Computed values

When BaSrCl4 (space group P4/mmm) is calculated with PBEsol+D3, the volume of the conventional unit cell is 176.8 Å³ and the number of formula units Z is 1. We ran GGA-PBEsol on Mg2Zn3Se2Te3 (space group R3m) and found that its volume of the conventional unit cell (hexagonal axes) is 842.6 Å³, its number of formula units Z is 3 and its volume per atom is 28.09 Å³. We ran LDA on NaBiO2 (space group P63/mmc, hexagonal) and found that its volume of the conventional unit cell is 148.2 Å³ and its number of formula units Z is 2. When Sr5Zr3F22 (space group P21212, orthorhombic) is calculated with r²SCAN, the volume of the conventional unit cell is 810.0 Å³, the number of formula units Z is 2 and the volume per atom is 13.50 Å³. We ran r2SCAN+SOC on BaAgP (space group P63/mmc, hexagonal) and found that its volume of the conventional unit cell is 156.9 Å³ and its number of atoms in the cell is 6. When NiSnF6 (space group R-3, rhombohedral) is calculated with r²SCAN, the volume of the conventional unit cell (hexagonal axes, Z = 3) is 308.7 Å³ and the volume per atom is 12.86 Å³. When Ra2AuP (space group R-3m, rhombohedral) is calculated with r²SCAN, the volume of the conventional unit cell (hexagonal axes, 12 atoms) is 476.3 Å³. We ran PET-OMAD-S (machine-learned potential) on Ca3Be2Cu2As4 (space group P-3m1, trigonal) and found that its volume of the conventional unit cell is 205.1 Å³ and its number of formula units Z is 1.